First-principles data

Task: estimate the DFT-r2SCAN result for rhombohedral CsKInBi in R3m.
Answer: unit-cell volume (hexagonal axes, 12 atoms) 533.0 Å³ and volume per atom 44.41 Å³

Q: What does B3LYP give for tetragonal Y2Fe14B in P42/mnm?
A: The unit-cell volume (Z = 4) is 972.4 Å³.

Q: What does r²SCAN+D3 give for orthorhombic KY(TeO3)2 in Pnma?
A: The volume of the conventional unit cell is 680.4 Å³ and the number of formula units Z is 4.

Task: estimate the DFT-HSE06 result for Na5HCl4 in I4/mmm.
Answer: unit cell volume 428.5 Å³, number of atoms in the cell 20 and volume per atom 21.42 Å³

Q: What does DFT (LDA) give for fcc Ir?
A: The unit cell volume is 55.91 Å³ and the number of atoms in the cell is 4.

Task: estimate the PET-OMAD-S (machine-learned potential) result for trigonal ScBAlN3 in P3m1.
Answer: unit-cell volume 60.76 Å³, number of formula units Z 1 and volume per atom 10.13 Å³

Q: What does revPBE give for Zr3HfTi4Si8 in Pmm2?
A: The cell volume V (16 atoms) is 269.1 Å³.

Task: estimate the DFT-r2SCAN result for cubic HfCu4Zn in F-43m.
Answer: unit cell volume 323.6 Å³, number of formula units Z 4 and volume per atom 13.49 Å³

Task: estimate the MACE-MPA-0 (machine-learned potential) result for tetragonal ordered Zr0.5Ti0.5O2 in P-4m2.
Answer: volume of the conventional unit cell 66.38 Å³ and number of atoms in the cell 6

Q: What does DFT-PBE give for Cu2InAlO4 in Pnnm?
A: The unit cell volume is 195.0 Å³, the number of formula units Z is 2 and the volume per atom is 12.19 Å³.

Q: What does r²SCAN+rVV10 give for trigonal MgGa2Te2Br2 in P3m1?
A: The cell volume (Z = 1) is 204.0 Å³ and the volume per atom is 29.14 Å³.

Task: estimate the r²SCAN+rVV10 result for rhombohedral ScMgB3 in R-3m.
Answer: unit-cell volume (hexagonal axes) 331.8 Å³ and number of formula units Z 6